Simulation summary

RbCePo2 [P63/mmc] / r2SCAN+rVV10 / V/N: 42.0 Å^3/atom
Cu₅Al₂ [R3̄m] / GGA-PBEsol / V/N: 12.4 Å^3/atom